DFT results

Compound  Symmetry  Case  Theory  Remark  Result
Ga2SiTe5  C2  -  r2SCAN+rVV10  -  volumetric mass density 5.16 g/cm^3; E_hull (compound itself excluded from the hull) 45 meV atom⁻¹; cohesion energy 3.15 eV/atom
cubic Ta2WIr  Fm-3m, cubic  -  r2SCAN meta-GGA  -  volumetric mass density 18.70 g/cm^3; average distance from each atom to its closest neighbor 2.771 Å; cell length a 6.400 Å; mean distance between the iridium site and the 8 closest atoms 2.771 Å
tetragonal Ca2AuGa7  P4mm, tetragonal  -  r2SCAN meta-GGA  -  volumetric mass density 6.44 g/cm^3
monoclinic Sr3Nb2As4  C2/c, monoclinic  -  r2SCAN meta-GGA  -  volumetric mass density 4.97 g/cm^3; E_hull (compound itself excluded from the hull) 159 meV atom⁻¹; cohesion energy 4.25 eV/atom; electronic DOS g(EF) 0.31 per eV per atom
Mn5AlB6  Pmmm  -  r2SCAN meta-GGA  -  volumetric mass density 5.79 g/cm^3; E_hull (compound itself excluded from the hull) 33 meV atom⁻¹; electronic DOS g(EF) 0.37 per eV per atom
tetragonal BaLaV2O6  P4/mmm, tetragonal  -  r2SCAN meta-GGA  -  volumetric mass density 6.56 g/cm^3; E_hull (compound itself excluded from the hull) 6 meV atom⁻¹; cohesion energy 6.39 eV/atom; electronic DOS g(EF) 0.31 per eV per atom
rhombohedral Ni6Fe3S8  R-3m, rhombohedral  -  r2SCAN meta-GGA  -  volumetric mass density 5.03 g/cm^3; E_hull (compound itself excluded from the hull) 10 meV atom⁻¹; cohesion energy 4.34 eV/atom; electronic DOS g(EF) 0.54 per eV per atom
monoclinic FeNb2Te3S3  Cm, monoclinic  -  rVV10  -  volumetric mass density 5.651 g/cm^3; average distance from each atom to its closest neighbor 2.496 Å; cell length a 13.27 Å; cell length b 3.420 Å; cell parameter along the c axis 10.97 Å; ∠(a, c) of the conventional cell 121.8 °
monoclinic MnPo7O16  C2, monoclinic  -  r2SCAN meta-GGA  -  volumetric mass density 8.83 g/cm^3; E_hull (compound itself excluded from the hull) 47 meV atom⁻¹; cohesion energy 3.82 eV/atom
iron-boron amorphous alloy (76 at.% Fe and 24 at.% B)  -  -  r2SCAN meta-GGA  a learned potential made the glass  gravimetric density 7.269 g/cm^3; mean coordination number (MCN) 12.075; average bond distance 2.452 Å; formation energy 0.006 eV/atom
a-Si22.9Al11.1Ca1.8O64.2  -  -  r2SCAN+rVV10  a learned potential made the glass  gravimetric density 2.360 g/cm^3; elastic modulus 70.196 GPa; average cation coordination 4.135; average bond distance 1.729 Å; formation energy -3.023 eV/atom
IrPd2Pt6  C2/m  -  r2SCAN meta-GGA  -  volumetric mass density 19.3 g/cm^3
orthorhombic MgCa2Pt2  Immm, orthorhombic  -  r2SCAN meta-GGA  -  volumetric mass density 7.476 g/cm^3; average distance from each atom to its closest neighbor 2.819 Å; cell length a 4.284 Å; cell length b 5.854 Å; cell parameter along the c axis 8.762 Å; mean distance between the calcium site and the 11 closest atoms 3.233 Å
a-Si21.7La10.7B3.2O64.3  -  -  r2SCAN+rVV10  a learned potential made the glass  gravimetric density 3.727 g/cm^3; elastic modulus 66.763 GPa; average cation coordination 4.829; average bond distance 1.999 Å; formation energy -3.199 eV/atom
tetragonal KCuF2  I-42d, tetragonal  -  HSE06 hybrid DFT  -  volumetric mass density 3.565 g/cm^3; average distance from each atom to its closest neighbor 2.226 Å; cell length a 6.138 Å; cell parameter along the c axis 6.956 Å; mean distance between the fluorine site and the 2 closest atoms 2.094 Å
tetragonal CsNi10Ge6  P4/mmm, tetragonal  -  r2SCAN meta-GGA  -  volumetric mass density 6.24 g/cm^3; E_hull (compound itself excluded from the hull) 157 meV atom⁻¹; cohesion energy 4.26 eV/atom; electronic DOS g(EF) 0.58 per eV per atom
orthorhombic Nd2RuC4  Ibam, orthorhombic  -  r2SCAN meta-GGA  -  volumetric mass density 6.91 g/cm^3; E_hull (compound itself excluded from the hull) -8 meV atom⁻¹; electronic DOS g(EF) 0.13 per eV per atom
cubic In2Ti2O7  Fd-3m, cubic  -  r2SCAN meta-GGA  -  volumetric mass density 5.91 g/cm^3; E_hull (compound itself excluded from the hull) 111 meV atom⁻¹; cohesion energy 5.64 eV/atom
rhombohedral Y6Co13Cu5  R-3m, rhombohedral  -  DFT (PBEsol)  -  volumetric mass density 7.95 g/cm^3; E_hull (compound itself excluded from the hull) 9 meV atom⁻¹; electronic DOS g(EF) 0.98 per eV per atom
rhombohedral LiScTi2O6  R3, rhombohedral  -  r2SCAN meta-GGA  -  volumetric mass density 3.84 g/cm^3; cohesion energy 6.53 eV/atom
tetragonal GeTe2  P42/nmc, tetragonal  nonmagnetic calculation  r2SCAN+D4  -  volumetric mass density 5.50 g/cm^3; electronic DOS g(EF) 0.061 per eV per atom
a-Al21Si12.9Ti2.9O63.2  -  -  a learned potential  -  specific mass 2.636 g/cm^3; atomic number density 76.319 atoms/nm³; mean coordination of the cations 4.287
orthorhombic TcNi2B2  Imm2, orthorhombic  -  r2SCAN meta-GGA  -  volumetric mass density 8.57 g/cm^3; cohesion energy 5.81 eV/atom; electronic DOS g(EF) 0.703 per eV per atom
a-LaScO3  -  -  r2SCAN+rVV10  a learned potential made the glass  specific mass 5.29 g/cm^3
monoclinic ZnNiSi2O6  C2/c, monoclinic  -  r2SCAN+rVV10  -  volumetric mass density 4.35 g/cm^3; E_hull (compound itself excluded from the hull) 10 meV atom⁻¹; cohesion energy 5.72 eV/atom
triclinic InV7O18  P1, triclinic  -  r2SCAN+U  -  volumetric mass density 2.38 g/cm^3; E_hull (compound itself excluded from the hull) 28 meV atom⁻¹
Nd2MgNiO6  R-3  -  r2SCAN+U  -  volumetric mass density 7.01 g/cm^3; E_hull (compound itself excluded from the hull) -3 meV atom⁻¹
a-Si20.1Al10.8B5O64  -  -  r2SCAN+rVV10  a learned potential made the glass  gravimetric density 2.368 g/cm^3; elastic modulus 73.806 GPa; average cation coordination 3.904; average bond distance 1.637 Å; formation energy -2.952 eV/atom
triclinic Ba6Ca2La6AgW6O36  P-1, triclinic  -  r2SCAN+U+rVV10  -  volumetric mass density 7.31 g/cm^3; E_hull (compound itself excluded from the hull) 19 meV atom⁻¹
Zn3In2N4  R-3m  -  r2SCAN meta-GGA  -  volumetric mass density 6.26 g/cm^3; cohesion energy 3.17 eV/atom; electronic DOS g(EF) 0.085 per eV per atom
RbNa2CuO2  I4mm  -  DFT (PBEsol)  -  volumetric mass density 3.640 g/cm^3; average distance from each atom to its closest neighbor 2.146 Å; cell length a 4.459 Å; mean distance between the rubidium site and the 13 closest atoms 3.231 Å
Nb2WAl  P4/mmm  -  r2SCAN meta-GGA  -  volumetric mass density 9.754 g/cm^3; average distance from each atom to its closest neighbor 2.798 Å; cell length a 3.336 Å; cell parameter along the c axis 6.068 Å; mean distance between the niobium site and the 14 closest atoms 2.989 Å